Simulation summary

When Y2In3N5 [R-3m, No. 166] is calculated with r²SCAN, the unit cell volume (hexagonal axes) is 402.0 Å³, the number of atoms in the cell is 30 and the volume per atom is 13.40 Å³. When Au2CuPbTe4 [Fmm2, No. 42] is calculated with HSEsol, the unit cell volume (32 atoms) is 957.7 Å³. We ran r²SCAN on ScNb2Pd9 [I4/mmm, No. 139] and found that its unit cell volume (24 atoms) is 371.5 Å³. When CaLa2Zn6 [P6/mmm, No. 191] is calculated with r²SCAN, the unit cell volume is 202.1 Å³ and the number of atoms in the cell is 9. When LaFBr2 [P6_3/mmc, No. 194] is calculated with HSE06+D3, the unit cell volume is 219.5 Å³, the number of atoms in the cell is 8 and the volume per atom is 27.43 Å³. We ran optPBE-vdW on MgLa2TlN [P4/mmm, No. 123] and found that its unit cell volume (Z = 1) is 121.3 Å³. When KAgF2 [R-3m] is calculated with vdW-DF2, the unit cell volume (hexagonal axes, Z = 3) is 270.0 Å³. We ran r²SCAN on Sc5Rh4Pd [P4/mmm, No. 123] and found that its unit cell volume (10 atoms) is 169.0 Å³. When TlMgSbBr6 [P312, No. 149] is calculated with PET-OMAD-S (machine-learned potential), the unit cell volume (Z = 1) is 305.4 Å³. We ran r²SCAN on Rb4PdO4 [C2/m] and found that its unit cell volume is 376.9 Å³, its number of formula units Z is 2 and its volume per atom is 20.94 Å³. We ran r2SCAN+rVV10 on BiSiS3 [P21/c] and found that its unit cell volume is 458.6 Å³ and its number of atoms in the cell is 20. We ran r²SCAN on RuVO4 [P2/c, No. 13] and found that its unit cell volume is 139.8 Å³ and its number of formula units Z is 2. When In2Si [Fm-3m, No. 225] is calculated with r²SCAN, the unit cell volume (Z = 4) is 302.3 Å³. We ran GGA-PBE on Tl2GaF5 [P2_1/m, No. 11] and found that its unit cell volume is 328.3 Å³, its number of atoms in the cell is 16 and its volume per atom is 20.52 Å³. We ran PET-OMat-S (machine-learned potential) on La3ZnAl3Si2 [P-62m, No. 189] and found that its unit cell volume (9 atoms) is 202.8 Å³. When Ag2HgSnSTe3 [Cm, No. 8] is calculated with HSE, the unit cell volume is 503.6 Å³, the number of atoms in the cell is 16 and the volume per atom is 31.47 Å³.